* Ni2Ge(BO3)2 (R-3): r2SCAN+U+rVV10 ∂E_g/∂p -37.4 meV/GPa, calculated band gap volume deformation potential 5.01 eV, calculated dE_g^dir/d ln V 5.19 eV, normalized volume derivative of the magnetic moment, (V/M)(dM/dV) 0.06, bulk modulus under hydrostatic loading 134 GPa
* NaNi(SO4)F·2H2O (P21/m): r2SCAN+U ∂E_g/∂p 59.7 meV/GPa, calculated band gap volume deformation potential -2.86 eV, calculated dE_g^dir/d ln V -2.72 eV, normalized volume derivative of the magnetic moment, (V/M)(dM/dV) 0.00, bulk modulus under hydrostatic loading 48.0 GPa
* MgBeS2 (Cm): r2SCAN ∂E_g/∂p -29.0 meV/GPa, calculated band gap volume deformation potential 2.17 eV, calculated dE_g^dir/d ln V 1.49 eV, bulk modulus under hydrostatic loading 74.8 GPa
* Y3ONSe2 (C2/m): r2SCAN ∂E_g/∂p -31.0 meV/GPa, calculated band gap volume deformation potential 2.37 eV, calculated dE_g^dir/d ln V 1.86 eV, bulk modulus under hydrostatic loading 76.3 GPa
* SeS2 (P1): r2SCAN+rVV10 ∂E_g/∂p -231 meV/GPa, calculated band gap volume deformation potential 2.32 eV, calculated dE_g^dir/d ln V 1.11 eV, bulk modulus under hydrostatic loading 10.0 GPa
* AlTiV2O6 (R3): r2SCAN+U ∂E_g/∂p -1.2 meV/GPa, calculated band gap volume deformation potential 0.27 eV, calculated dE_g^dir/d ln V 0.22 eV, normalized volume derivative of the magnetic moment, (V/M)(dM/dV) 0.23, bulk modulus under hydrostatic loading 219 GPa
* alpha-CrF4 (P42/mnm): r2SCAN+U+rVV10 ∂E_g/∂p -9.1 meV/GPa, calculated band gap volume deformation potential 0.20 eV, calculated dE_g^dir/d ln V 0.22 eV, normalized volume derivative of the magnetic moment, (V/M)(dM/dV) 0.03, bulk modulus under hydrostatic loading 22.4 GPa
* CHF2KO4S2 (P21/c): r2SCAN+rVV10 ∂E_g/∂p 11.3 meV/GPa, calculated band gap volume deformation potential -0.24 eV, calculated dE_g^dir/d ln V -0.14 eV, bulk modulus under hydrostatic loading 21.7 GPa